DFT results

With GGA-PBEsol, we obtain for SrNb8O14 (Pbam) a formation energy of -2.61 eV per atom.
With r²SCAN, we obtain for trigonal Bi<sub>2</sub>LaBa<sub>3</sub>O<sub>9</sub> (P-3m1) a density of 7.18 g/cm³.
Calculations on trigonal TlKF<sub>4</sub> (P3<sub>1</sub>) with r²SCAN yield an elastic constant (C15) of 0.9 GPa.
With GGA-PBEsol, we obtain for orthorhombic Au<sub>5</sub>Cr (Cmmm) a calculated band gap of 0.00 eV.
Calculations on rhombohedral ScCuOS (R-3m) (300 K) with r²SCAN yield a lattice thermal conductivity of 2.7 W/(m K), an isotopically pure lattice thermal conductivity of 2.8 W/(m K), a lattice thermal conductivity in 100 nm grains of 2.2 W/(m K), a lattice thermal diffusivity of 1.0 mm²/s, an isochoric heat capacity of 2.63 MJ/(m³ K) and a heat capacity weighted anharmonic linewidth percent of frequency of 5.4.
With r²SCAN, we obtain for orthorhombic KNdC<sub>2</sub>O<sub>6</sub> (Pmn2<sub>1</sub>) a volume of 13.5 Å³ per atom.
Calculations on orthorhombic MoHfSi (Pnma) with r²SCAN yield a bulk modulus of 197 GPa.
Calculations on the InP(110)–ZrRu interface with r²SCAN yield an interface energy of 0.22 J/m².
With r2SCAN+rVV10, we obtain for orthorhombic C<sub>5</sub>H<sub>6</sub>NO<sub>3</sub>P (Pna2<sub>1</sub>) a nearest neighbours (H–O) of 1.03 Å, a nearest neighbours (C–H) of 1.08 Å, a nearest neighbours (H–N) of 1.08 Å, a nearest neighbours (C–C) of 1.38 Å and a nearest neighbours (P–O) of 1.50 Å.
With r²SCAN, we obtain for hexagonal Ga<sub>2</sub>Fe<sub>6</sub>B (11-21) (P-62m) a surface energy of 2.05 J/m².
Calculations on trigonal Zn<sub>3</sub>HgMg<sub>2</sub>Se<sub>6</sub> (P3m1) with AM05 yield a calculated smallest direct gap of 0.490 eV.
With r²SCAN, we obtain for cubic GaPtCoSc (F-43m) a wavelength (dip in reflectance) of 600 nm and a reflectance (dip in reflectance) of 46 %.
With r²SCAN, we obtain for orthorhombic NiLaSi<sub>2</sub> (Cmcm) a shear modulus of 71 GPa and a Young's modulus of 177 GPa.
Calculations on the neutral V<sub>O</sub> defect in orthorhombic ScBiO<sub>3</sub> (Pnma) (Wyckoff position 8d at (0.01, 0.65, 0.47), in the O-rich limit) with r²SCAN yield a formation energy of 4.59 eV.
Calculations on tetragonal AlCa<sub>2</sub>NaS<sub>4</sub> (I-42m) with GGA-PBEsol (remark: doubtful: the cell is unstable against strain in DFT) yield an elastic constant C11 of 81.62 GPa, an elastic constant C12 of 28.46 GPa, an elastic constant C13 of 24.65 GPa, an elastic constant C33 of 18.83 GPa and an elastic constant C44 of 7.91 GPa.
Calculations on trigonal ordered Ga<sub>0.5</sub>Al<sub>0.5</sub>Te<sub>0.375</sub>Se<sub>0.125</sub>S<sub>0.5</sub> (P3m1) (uniaxial strain ε = -3% along [11-20]) with HSE06+D3 yield a mean electron effective mass of 0.53 electron masses.
With r²SCAN, we obtain for triclinic IrRh<sub>9</sub>Mo<sub>2</sub> (P-1) a nearest neighbours (Mo–Rh) of 2.63 Å, a nearest neighbours (Rh–Rh) of 2.66 Å and a nearest neighbours (Rh–Ir) of 2.67 Å.
Calculations on Fm-3m Cu(111) on P-3m1 MgI2(0001) with r2SCAN+rVV10 yield a shortest distance across of 3.00 Å and an interface dipole of 1.27 eV.
Calculations on tetragonal Au<sub>2</sub>Pd<sub>3</sub>Ti<sub>3</sub> (P4/mmm) with r²SCAN yield a plasma frequency of 2.85 eV, a rms Fermi velocity of 2.66 ×10⁵ m/s, a resistivity times mean free path of 17.4 ×10⁻¹⁶ Ω m², a lowest plasma frequency of 1.71 eV, a highest plasma frequency of 3.27 eV and a resistivity times mean free path along best axis of 13.0 ×10⁻¹⁶ Ω m².
Calculations on tetragonal PaTmGe<sub>2</sub>O<sub>8</sub> (I-4m2) with HSE (remark: 4f levels left out) yield a calculated least direct gap of 5.04 eV, a calculated band gap with spin-orbit coupling of 4.60 eV and a calculated least direct gap with spin-orbit coupling of 4.63 eV.
Calculations on monoclinic MnPSe<sub>3</sub> (C2/m) with HSE yield a calculated layer band gap of 2.49 eV.
Calculations on triclinic LiCrVP<sub>2</sub>O<sub>8</sub>F<sub>2</sub> (P1) with r2SCAN + spin-orbit coupling yield a spin magnetisation of 0.28 T.
Calculations on monoclinic C<sub>12</sub>H<sub>8</sub>O<sub>2</sub> (P2<sub>1</sub>/c) with r2SCAN+rVV10 yield an energy above hull of 276 meV/atom, a cohesive energy of 5.39 eV/atom and a density of 1.51 g/cm³.
Calculations on triclinic C<sub>15</sub>H<sub>15</sub>FN<sub>4</sub>O<sub>2</sub>S<sub>2</sub> (P-1) with HSE yield a calculated band gap of 3.71 eV.
Calculations on hexagonal Sn<sub>5</sub>Ba (P6/mmm) with r²SCAN yield a bulk modulus of 39 GPa.
With r²SCAN, we obtain for monoclinic CsMgCl<sub>3</sub>·6H<sub>2</sub>O (C2/c) a largest Pockels coefficient of 0.00 pm/V, a largest n3r of 0.00 pm/V and a largest n3r over the permittivity along the field of 0.00 pm/V.
Calculations on monoclinic Sc<sub>5</sub>RbTe<sub>8</sub> (C2/m) with r2SCAN+rVV10 yield an elastic constant (C44) of 20.7 GPa, an elastic constant (C55) of 20.1 GPa, an elastic constant (C66) of 20.4 GPa, an elastic constant (C15) of 1.3 GPa, an elastic constant (C25) of 3.2 GPa and an elastic constant (C35) of 5.6 GPa.
Calculations on trigonal Al<sub>2</sub>LaC<sub>2</sub> (P-3m1) with r²SCAN yield a formation energy of -0.35 eV per atom.
With r2SCAN+SOC, we obtain for trigonal In<sub>2</sub>AuLa<sub>3</sub>Mg<sub>3</sub> (P31m) a density of states within about 0.4 eV of the Fermi level of 0.791 states/eV per atom.
Calculations on the Ni<sub>Al</sub> defect in tetragonal AlAg<sub>2</sub>BS<sub>4</sub> (I-4) (defect formation energy minimized over growth conditions) with r2SCAN with HSE06 band edges yield a formation energy with Fermi level at valence band top (charge -3) of 7.95 eV.
With PBEsol+DMFT, we obtain for FeCoAl (P63/mmc) a largest lasting moment of a d shell in the paramagnet of 1.869 μB, a largest instantaneous moment of a d shell of 2.335 μB and a mass enhancement of the quasiparticles of 3.735.
With r2SCAN with HSE06 band edges, we obtain for the N<sub>O</sub> defect in monoclinic Bi<sub>2</sub>Sr<sub>4</sub>O<sub>9</sub> (P2<sub>1</sub>/c) (Wyck. 4e, frac. coords [0.23, 0.54, 0.47]) an emission width at 300 K (hole capture at charge -1) of 0.55 eV.